| Formula | Symmetry | Case | Functional | Remark | Result |
|---|---|---|---|---|---|
| Rb2NaAl3F12 | P21/m | - | r2SCAN | - | E_form -3.65 eV/atom |
| orthorhombic Ca₂AgBiS₄ | Fmm2 | - | r2SCAN | has imaginary modes | most negative phonon frequency -47 cm^-1; maximum phonon wavenumber 302 cm^-1; highest zone-center longitudinal optical phonon frequency 302 cm^-1 |
| monoclinic HfO₂ | - | lanthanum–calcium defect pair (La(Hf)–Ca(Hf)) | PBE0 | the host may rearrange around Ca_Hf–La_Hf(-1) | (-/3-) defect level above the top of the valence band 2.18 eV |
| orthorhombic InZr₂TiN₅ | Cmc2₁ | - | r2SCAN | - | net spin moment 0.00 μ_B/atom |
| orthorhombic CaRhAl | Pbcm | - | r2SCAN | - | real part of the dielectric constant at a wavelength of 633 nm -4.0; imaginary part of the dielectric function at 633 nm 15 |
| orthorhombic Cr₅O₁₂ | Pbcn | - | r2SCAN+U | - | stiffness matrix element C11 160 GPa; stiffness matrix element C12 36.7 GPa; stiffness matrix element C13 39.1 GPa; stiffness matrix element C22 112 GPa; stiffness matrix element C23 32.2 GPa; stiffness matrix element C33 134 GPa |
| MoSi₂(001)/GeS(100) interface | - | - | r2SCAN+rVV10 | this method failed a lab check: work of separation | work per unit area to separate the interface into two free surfaces 0.97 J/m^2 |
| ScPd₃(100)/MgF₂(110) interface | - | - | r2SCAN+rVV10 | - | minimum distance across the interface d_min 2.06 Å; potential step due to the interface dipole -0.15 eV |
| tetragonal BaWS₄ | I4₁/a | - | PET-OMat-S (machine-learned potential) | - | mean atomic volume 29.4 A^3/atom |
| YAu3 | Pmmn | - | r2SCAN | - | N(EF) 0.32 per eV per atom |
| interface of In₀.₁₈₇₅Al₀.₈₁₂₅As₀.₁₈₇₅Sb₀.₈₁₂₅ with InAs, (001) orientation, at the in-plane lattice constant of InAs | - | - | HSE06 with spin–orbit coupling | - | conduction-band edge of InAs above that of In₀.₁₈₇₅Al₀.₈₁₂₅As₀.₁₈₇₅Sb₀.₈₁₂₅ -1.364 eV; valence-band edge of In₀.₁₈₇₅Al₀.₈₁₂₅As₀.₁₈₇₅Sb₀.₈₁₂₅ above that of InAs 0.239 eV; calculated energy gap of In₀.₁₈₇₅Al₀.₈₁₂₅As₀.₁₈₇₅Sb₀.₈₁₂₅ 1.424 eV; calculated energy gap of InAs 0.300 eV |
| rhombohedral In₂Sn₅ | R3̄m | - | PBEsol | - | E_form 0.00 eV/atom |